Computed values

- Ca2Mn2C2N (C2/m): r2SCAN net spin moment 0.00 Bohr magnetons per atom